Simulation summary

Within DFT-PBEsol, V₃Co₃Ga₂ (Pn3̄m, #224) is found to have a unit-cell volume of 188.3 Å³, a number of formula units Z of 2 and a volume per atom of 11.77 Å³.

Within DFT-PBE, skutterudite LaFe₄As₁₂ is found to have a unit-cell volume of 584.5 Å³ and a number of atoms in the cell of 34.

Within r2SCANh, lithium metaarsenate (LiAsO₃) (R3c, #161) is found to have a unit-cell volume (hexagonal axes) of 251.4 Å³, a number of atoms in the cell of 30 and a volume per atom of 8.380 Å³.

Within DFT-PBEsol, CsAg₂ScP₂O₈ (P3̄m1, #164) is found to have a unit-cell volume of 189.7 Å³, a number of atoms in the cell of 14 and a volume per atom of 13.55 Å³.

L10 PdFe (P4/mmm) was studied in DFT-PBEsol, where its unit-cell volume (Z = 1) equals 26.33 Å³ and its volume per atom equals 13.17 Å³.

Within DFT (r2SCAN), VCrCo₂Si₂ (Pmc2₁, #26) is found to have a unit-cell volume of 144.7 Å³ and a number of atoms in the cell of 12.

CaCu₃PdZn₂ (Fmm2, #42) was studied in PET-OMAD-S (machine-learned potential), where its unit-cell volume equals 411.8 Å³, its number of formula units Z equals 4 and its volume per atom equals 14.71 Å³.

Er₂AgAl₃ (R3̄m, #166) was studied in DFT (r2SCAN), where its unit-cell volume (hexagonal axes) equals 354.8 Å³ and its number of formula units Z equals 3.

Within DFT-PBE, Co₃NiSi₈ (Cmmm, #65) is found to have a unit-cell volume (24 atoms) of 309.4 Å³.

AgCo₄ (I4/m, #87) was studied in PET-OMat-S (machine-learned potential), where its unit-cell volume (10 atoms) equals 122.6 Å³.

Within hybrid DFT (HSE06), CaMnO₂ (I4₁/amd, #141) is found to have a unit-cell volume of 196.6 Å³ and a number of formula units Z of 4.

Tl4TeO5 (P-1) was studied in r2SCAN+rVV10, where its unit-cell volume (Z = 2) equals 360.6 Å³.

Within r2SCAN+U, FeP₄O₁₂ (Pnma, #62) is found to have a unit-cell volume of 864.3 Å³ and a number of formula units Z of 4.

Ti₂WC₂ (P4/mbm, #127) was studied in PET-MAD-S 1.6 (machine-learned potential), where its unit-cell volume equals 105.8 Å³ and its number of atoms in the cell equals 10.

Within r2SCAN+D4, LiCl (Pm-3m) is found to have a unit-cell volume (2 atoms) of 34.39 Å³.

Within PET-OMat-S (machine-learned potential), ScAgZn2 (F-43m) is found to have a unit-cell volume of 273.8 Å³ and a number of formula units Z of 4.